According to r2SCAN meta-GGA, SmCo₂B₂ [I4/mmm] has an E above hull of 0.0 meV atom⁻¹, a D(E_F) of 0.33 per eV per atom, a Sommerfeld parameter γ from the bare DOS at E_F of 3.90 mJ/(mol K²) and a ρ of 7.85 g/cm^3.

At the r2SCAN meta-GGA level, CoIr₃ [Pm3̄m] shows an E above hull of 42 meV atom⁻¹, a cohesive energy (E_coh) of 6.48 eV atom⁻¹, a D(E_F) of 0.90 per eV per atom, a Sommerfeld parameter γ from the bare DOS at E_F of 8.52 mJ/(mol K²), a ρ of 19.49 g/cm^3 and a SOC-corrected formation energy of 0.032 eV atom⁻¹.

According to r2SCAN meta-GGA, Ru₂FeAl [Fm3̄m] has an E above hull of 0.0 meV atom⁻¹, a cohesive energy (E_coh) of 5.60 eV atom⁻¹, a D(E_F) of 0.56 per eV per atom, a Sommerfeld parameter γ from the bare DOS at E_F of 5.28 mJ/(mol K²) and a ρ of 9.03 g/cm^3.

At the r2SCAN meta-GGA level, Ti₃MnRh₂Ga₃ [P6̄2m] shows an E above hull of 69 meV atom⁻¹, a cohesive energy (E_coh) of 4.68 eV atom⁻¹, a D(E_F) of 0.49 per eV per atom, a Sommerfeld parameter γ from the bare DOS at E_F of 10.44 mJ/(mol K²) and a ρ of 7.86 g/cm^3.

According to r2SCAN meta-GGA, CaIr2Al4 [Pnma] has an E above hull of 127 meV atom⁻¹, a cohesive energy (E_coh) of 5.12 eV atom⁻¹, a D(E_F) of 0.47 per eV per atom, a Sommerfeld parameter γ from the bare DOS at E_F of 7.77 mJ/(mol K²), a ρ of 7.29 g/cm^3 and a SOC-corrected formation energy of -0.723 eV atom⁻¹.

According to r2SCAN meta-GGA, Zr₅Zn₂Sb [I4/mcm] has an E above hull of 51 meV atom⁻¹, a cohesive energy (E_coh) of 4.66 eV atom⁻¹, a D(E_F) of 0.68 per eV per atom, a Sommerfeld parameter γ from the bare DOS at E_F of 12.80 mJ/(mol K²), a ρ of 7.01 g/cm^3 and a SOC-corrected formation energy of -0.418 eV atom⁻¹.

According to r2SCAN meta-GGA, FePt9Al2 [P4/mmm] has an E above hull of 10 meV atom⁻¹, a cohesive energy (E_coh) of 5.83 eV atom⁻¹, a D(E_F) of 0.67 per eV per atom, a Sommerfeld parameter γ from the bare DOS at E_F of 19.0 mJ/(mol K²), a ρ of 17.57 g/cm^3 and a SOC-corrected formation energy of -0.556 eV atom⁻¹.

According to r2SCAN meta-GGA, CeNi₉Si₂ [I4₁/amd] has an E above hull of 0.0 meV atom⁻¹, a cohesive energy (E_coh) of 5.05 eV atom⁻¹, a D(E_F) of 0.56 per eV per atom, a Sommerfeld parameter γ from the bare DOS at E_F of 15.8 mJ/(mol K²) and a ρ of 8.34 g/cm^3.

At the r2SCAN meta-GGA level, La3Si5 [Cmcm] shows an E above hull of 50 meV atom⁻¹, a cohesive energy (E_coh) of 5.10 eV atom⁻¹, a D(E_F) of 0.54 per eV per atom, a Sommerfeld parameter γ from the bare DOS at E_F of 10.16 mJ/(mol K²) and a ρ of 5.11 g/cm^3.

According to r2SCAN meta-GGA, Zr₂Ir₁₂Si₇ [P3̄] has an E above hull of 0.0 meV atom⁻¹, a cohesive energy (E_coh) of 7.01 eV atom⁻¹, a D(E_F) of 0.14 per eV per atom, a Sommerfeld parameter γ from the bare DOS at E_F of 6.9 mJ/(mol K²), a ρ of 14.49 g/cm^3 and a SOC-corrected formation energy of -0.816 eV atom⁻¹.

According to r²SCAN+rVV10, Nb₂CSeS [P3m1] has an E above hull of 21 meV atom⁻¹, a cohesive energy (E_coh) of 6.39 eV atom⁻¹, a D(E_F) of 0.22 per eV per atom, a Sommerfeld parameter γ from the bare DOS at E_F of 2.60 mJ/(mol K²) and a ρ of 6.14 g/cm^3.

According to r2SCAN meta-GGA, CaCu5-type LaCu₅ has an E above hull of 0.0 meV atom⁻¹, a cohesive energy (E_coh) of 4.04 eV atom⁻¹, a D(E_F) of 0.61 per eV per atom, a Sommerfeld parameter γ from the bare DOS at E_F of 8.70 mJ/(mol K²) and a ρ of 8.13 g/cm^3. As measured, LaCu5 (P6/mmm) has a Sommerfeld coefficient of 14.4 mJ/(mol K²) (Haucke compound, polycrystal, low-temperature calorimetry).

According to r2SCAN meta-GGA, SrPd₂O₄ [I4₁/a] has an E above hull of 48 meV atom⁻¹, a cohesive energy (E_coh) of 4.36 eV atom⁻¹, a D(E_F) of 0.34 per eV per atom, a Sommerfeld parameter γ from the bare DOS at E_F of 5.60 mJ/(mol K²) and a ρ of 6.52 g/cm^3.

According to r²SCAN+rVV10, In₃Te [Imma] has an E above hull of 54 meV atom⁻¹, a cohesive energy (E_coh) of 2.78 eV atom⁻¹, a D(E_F) of 0.36 per eV per atom, a Sommerfeld parameter γ from the bare DOS at E_F of 3.40 mJ/(mol K²), a ρ of 6.90 g/cm^3 and a SOC-corrected formation energy of -0.163 eV atom⁻¹.

According to r2SCAN meta-GGA, Sc₃ZrCo₈ [R3m] has an E above hull of 7 meV atom⁻¹, a cohesive energy (E_coh) of 4.89 eV atom⁻¹, a D(E_F) of 0.96 per eV per atom, a Sommerfeld parameter γ from the bare DOS at E_F of 27.1 mJ/(mol K²) and a ρ of 7.05 g/cm^3.

According to r2SCAN meta-GGA, Hf₂IrGe₂ [C2/m] has an E above hull of 42 meV atom⁻¹, a cohesive energy (E_coh) of 6.29 eV atom⁻¹, a D(E_F) of 0.44 per eV per atom, a Sommerfeld parameter γ from the bare DOS at E_F of 5.15 mJ/(mol K²), a ρ of 13.07 g/cm^3 and a SOC-corrected formation energy of -0.771 eV atom⁻¹.